First-principles data

With r²SCAN+rVV10, we obtain for trigonal BaCu2GeTe4 (P3121) a unit cell volume of 724.8 Å³, a number of formula units Z of 3 and a volume per atom of 30.20 Å³. With BEEF-vdW, we obtain for tetragonal HoPO4 (I41/amd) a unit cell volume (24 atoms) of 292.8 Å³. Calculations on Sc5Os4Ga (Cmmm) with r²SCAN yield a unit cell volume of 336.2 Å³ and a number of atoms in the cell of 20. With GGA-PBEsol, we obtain for cubic BaPbLaPO6 (F-43m) a unit cell volume (40 atoms) of 538.5 Å³. Calculations on D022 TaNi3 with PET-OMat-S (machine-learned potential) yield a unit cell volume of 98.50 Å³ and a number of atoms in the cell of 8. Calculations on tetragonal NiPdAu2 (P4/mmm) with r²SCAN yield a unit cell volume (4 atoms) of 60.56 Å³. With r²SCAN, we obtain for orthorhombic Ti2GaSi3 (Amm2) a unit cell volume of 174.7 Å³ and a number of atoms in the cell of 12. With rev-vdW-DF2, we obtain for orthorhombic Hg2SSe (Amm2) a unit cell volume of 189.5 Å³, a number of atoms in the cell of 8 and a volume per atom of 23.69 Å³. Calculations on FeCo2Al4 (I4/mmm) with GGA-PBEsol yield a unit cell volume (Z = 2) of 178.0 Å³. Calculations on monoclinic U4BC3 (C2/m) with r²SCAN yield a unit cell volume of 495.7 Å³, a number of formula units Z of 4 and a volume per atom of 15.49 Å³. Calculations on rhombohedral Cu2ScInO4 (R-3m) with GGA-PBEsol yield a unit cell volume (hexagonal axes) of 627.4 Å³ and a number of formula units Z of 6. Calculations on tetragonal Zn2SSe (I41/amd) with r²SCAN yield a unit cell volume of 280.1 Å³, a number of formula units Z of 4 and a volume per atom of 17.51 Å³. Calculations on monoclinic K2CoCl4 (P21/c) with r²SCAN+U+rVV10 yield a unit cell volume of 765.2 Å³ and a number of formula units Z of 4. With r²SCAN, we obtain for tetragonal Ge3Si (I-42d) a unit cell volume (16 atoms) of 353.6 Å³ and a volume per atom of 22.10 Å³. With GGA-PBEsol, we obtain for tetragonal UPd5Al2 (I4/mmm) a unit cell volume of 250.0 Å³ and a number of formula units Z of 2. With HSE12+SOC, we obtain for orthorhombic SrLaAgSe3 (Cmcm) a unit cell volume of 666.6 Å³ and a number of formula units Z of 4. Calculations on trigonal MnFe2Ni9 (P-3m1) with GGA-PBEsol yield a unit cell volume (12 atoms) of 128.2 Å³ and a volume per atom of 10.68 Å³. Calculations on tetragonal SrPd2Tl2 (I4/mmm) with r²SCAN yield a unit cell volume (10 atoms) of 252.2 Å³. Calculations on monoclinic Y2Sc5N7 (C2/m) with HSE06 yield a unit cell volume of 343.8 Å³, a number of atoms in the cell of 28 and a volume per atom of 12.28 Å³. Calculations on velikite (Cu2HgSnS4) with B1WC yield a unit cell volume (16 atoms) of 332.6 Å³. With r²SCAN, we obtain for orthorhombic ZrPdAl2 (Cmcm) a unit cell volume of 272.7 Å³ and a number of atoms in the cell of 16. Calculations on hexagonal SnSiC2 (P63mc) with GGA-PBE yield a unit cell volume (8 atoms) of 106.8 Å³. Calculations on tetragonal AgCd2AlS4 (I-4) with r²SCAN yield a unit cell volume (Z = 2) of 371.8 Å³ and a volume per atom of 23.24 Å³. Calculations on Cu4I3Br (P-43m) with GFN1-xTB (tight binding) yield a unit cell volume of 227.6 Å³ and a number of formula units Z of 1. Calculations on rhombohedral NiRuAl5 (R3m) with PET-OMat-S (machine-learned potential) yield a unit cell volume (hexagonal axes) of 308.4 Å³ and a number of formula units Z of 3. Calculations on orthorhombic Sn3GeO8 (Immm) with rigid-ion Morse (force field) yield a unit cell volume (24 atoms) of 271.4 Å³ and a volume per atom of 11.31 Å³. Calculations on rhombohedral AgInSn (R3m) with r²SCAN yield a unit cell volume (hexagonal axes, Z = 3) of 211.7 Å³ and a volume per atom of 23.53 Å³. Calculations on CoCl2 (Cm) with r²SCAN+rVV10 yield a unit cell volume (Z = 8) of 496.1 Å³. Calculations on orthorhombic Co5B2 (Cmmm) with r²SCAN (remark: doubtful: it relaxed to a cell whose proportions differ from the given one's by over 8%) yield a unit cell volume of 129.2 Å³ and a number of atoms in the cell of 14. With GGA-PBEsol, we obtain for Be2Cd2STe3 (P-4m2) a unit cell volume of 202.5 Å³ and a number of atoms in the cell of 8. Calculations on NaInO2 (R-3m) with PBE0 yield a unit cell volume (hexagonal axes) of 148.7 Å³ and a number of formula units Z of 3. Calculations on Zr2MoCu (P4/mmm) with MS-PBEl yield a unit cell volume (4 atoms) of 71.86 Å³ and a volume per atom of 17.97 Å³.